First-principles data

r2SCAN+rVV10 run on RbCuHfSe₃ (space group P2₁/m, monoclinic) finished: ⟨q_Bader⟩(Rb) = 0.81 e, ⟨q_Bader⟩(Cu) = 0.33 e, ⟨q_Bader⟩(Hf) = 2.08 e, ⟨q_Bader⟩(Se) = -1.07 e
DFT-r2SCAN run on Li₃ScNp₂Se₆ (space group C2/m, monoclinic) finished: EFG tensor eigenvalue Vzz for Sc = -0.32 ×10²¹ V/m², EFG asymmetry parameter η at the Sc site = 0.44, magnitude of the Sc quadrupole coupling constant = 1.71 MHz, highest nuclear quadrupole resonance frequency of scandium = 0.359 MHz
DFT-r2SCAN run on TiNbCo₂ (space group P4/mmm, tetragonal) finished: imaginary part of the dielectric constant due to interband transitions at 3 eV = 26, imaginary part of the dielectric constant due to interband transitions at 5 eV = 10
r2SCAN+rVV10 with HSE06 band edges run on AgCuGa₂Te₂Se₂ (space group C2, monoclinic), Se-site F, in the growth limit that most favours this defect finished: formation energy ΔEf with the Fermi level at the center of the bandgap = 1.67 eV
DFT-r2SCAN run on Y₃ScSi₃ (space group R3c, rhombohedral) finished: density = 4.06 g/cm^3, energy relative to competing phases = 61 meV atom⁻¹, E_coh per atom = 5.13 eV/atom, density of states at the Fermi energy = 0.08 per eV per atom
r2SCAN+rVV10 run on molybdenum monocarbide (112̄0)/aluminum fluoride (011̄2) stack, coincidence cell 2 (remark: this method failed a lab check: work of separation) finished: work of separation (WoS) = 0.893 J m⁻²
r2SCAN+U run on SrV₆O₁₁ (space group Cc, monoclinic) finished: vibrational contribution to the free energy at 50 K = 68 meV atom⁻¹, vibrational contribution to the free energy at 100 K = 67 meV atom⁻¹, vibrational contribution to the free energy at 200 K = 60 meV atom⁻¹, vibrational contribution to the free energy at 298 K = 45 meV atom⁻¹, vibrational contribution to the free energy at 600 K = -35 meV atom⁻¹, vibrational contribution to the free energy at 1000 K = -197 meV atom⁻¹
r2SCAN+rVV10 run on Nb₂S₂IBr (space group Imm2, orthorhombic) finished: electron mass parallel to the a-axis = 0.61 m0, electron effective mass along the c axis = 3.4 m0, electron effective mass me* along the b direction = 5.6 m0
DFT-r2SCAN run on Zr₅Ge₃O (space group P6₃/mcm, hexagonal) finished: L* value = 73, CIE a* = 1, color parameter b* = -1, CIE 1976 a,b chroma = 2
DFT-HSE06 run on Fr₄OCl₂ (space group I4/mmm, tetragonal) finished: atomic volume = 44.6 Å3/atom
DFT (LDA) run on Ti₃In (space group Cmcm, orthorhombic) (remark: doubtful: the average over energy may be far from the value at the Fermi level itself, and can even change the other way) finished: density of states N(E) averaged over approximately EF ± 0.2 eV = 1.001 states/eV per atom
DFT-PBEsol run on LaCuSeSO₈ (space group P3m1, trigonal) finished: heat of formation = -1.51 eV/atom
r2SCAN+rVV10 run on TeSe (space group I4/m, tetragonal) finished: spectral width of the hyperbolic regime = 0.00 eV, mean imaginary part of the interband dielectric function from 800 to 2500 nm = 33
DFT-HSE06 run on Ca₄Ir₀.₅Pt₀.₅O₆ (space group R3̄c, rhombohedral), random solid solution finished: computed E_gap = 1.49 eV
DFT-r2SCAN run on Rb₂USi₄O₁₂ (space group P1̄, triclinic) finished: Si 3p electron count per atom (filled states) = 0.9, normalized first moment of the occupied Si 3p projected density of states about the VBM = -4.95 eV, O 2p electron count per atom (filled states) = 5.0, normalized first moment of the occupied O 2p projected density of states about the VBM = -2.73 eV
DFT-r2SCAN run on TaNb₂SiGe (space group Pmc2₁, orthorhombic), superlattice with a 4 + 4 repeat finished: atomic volume = 16.2 Å3/atom